half-Heusler TiPtGe (F-43m), +0.75% uniaxial strain along [110] | PBEsol (remark: without LO-TO splitting) | highest Γ-point phonon frequency 247 1/cm
ThRhSn (P-62m) | r2SCAN | interband ε_2 at 0.5 eV 12 | interband ε_2 at 0.75 eV 14 | interband ε_2 at 1 eV 22 | interband ε_2 at 1.25 eV 26 | interband ε_2 at 1.5 eV 30 | interband ε_2 at 2 eV 24
magnesium cyanamide (P6_3/mmc), Cu(i) | r2SCAN with HSE06 band edges (remark: further charges may be stable) | (+/-) thermodynamic transition level above the valence band edge 3.48 eV | (+/-) thermodynamic transition level below the conduction band edge 1.49 eV
Ba2BiInSe5 (Cmc2_1) | r2SCAN+rVV10 | energy above the ground-state hull 0.0 meV atom⁻¹ | cohesive energy per atom 4.03 eV atom⁻¹ | calculated density 6.04 g/cm3 | formation energy with SOC -1.423 eV atom⁻¹ [experiment: density = 6.049 g/cm³ (single crystal, 293 K, X-ray density, single-crystal X-ray diffraction)]
Y3GeN (Cmcm) | r2SCAN | average QTAIM atomic volume of Y 17.8 Å3 | average QTAIM atomic volume of Ge 35.1 Å3 | average QTAIM atomic volume of N 16.8 Å3
Rb2LiNbS4 (P-1) | r2SCAN+rVV10 | shear modulus 10.3 GPa | Young modulus 26.7 GPa | Poisson's ratio ν 0.29 | calculated density 2.98 g/cm3 | incompressibility K 20.6 GPa | Ranganathan–Ostoja-Starzewski anisotropy index 1.5
Ag3CuCl4 (I-42m) | r2SCAN+rVV10 | EFG tensor eigenvalue V_zz for Cu 7.38 ×10²¹ V/m² | η_Q(Cu) 0.00 | magnitude of e²qQ/h at the Cu site 39.2 MHz | maximum copper nuclear quadrupole resonance (NQR) frequency 19.6 MHz | EFG tensor eigenvalue V_zz for Cl -7.30 ×10²¹ V/m² | η_Q(Cl) 0.36
Al3BN4 (Cm) | r2SCAN+rVV10 | volume 9.2 Å³/atom
Ni3Cu2Zn2 (C2/m) | r2SCAN | DOS(E_F) 0.62 per eV per atom
Ag2CuF6 (P2_1/c) | r2SCAN | net magnetic moment μ 0.33 μ_B/atom
Y2Pt4AlSi3 (P-4m2) | r2SCAN | lightness in the CIE L*a*b* color space 72 | a* 8 | b* 7 | CIELAB chroma C* 10
Zn2Sn2As3N (C2), mobile holes (h⁺) | r2SCAN+SOC (remark: The undoped crystal's own electrons and holes change the coefficient by 10 μV/K or more up to 10¹⁹ per cm³ at 300 K, up to 10²⁰ at 600 K and up to 10²⁰ at 900 K, and the second set's often at heavier doping and lower temperature too. Those values, of which some even have their sign reversed, hang on the gap, and on giving electrons and holes the same relaxation time. r2SCAN usually makes a gap too narrow. HSE06 gives these bands a gap of 0.27 eV) | thermopower at 300 K for a doping level of 1e+18 cm⁻³ -2 uV/K | thermopower at 300 K for a doping level of 1e+19 cm⁻³ 191 uV/K | thermopower at 300 K for a doping level of 1e+20 cm⁻³ 105 uV/K | thermopower at 300 K for a doping level of 1e+21 cm⁻³ 51 uV/K